DFT results

Q: What does HSE06+D3 give for C7H5N3S6 (P-1)?
A: The cell volume V (42 atoms) is 596.7 Å³.

Q: What does PBE give for V3Sb2 (R-3m)?
A: The cell volume V (hexagonal axes) is 540.9 Å³ and the number of formula units Z is 6.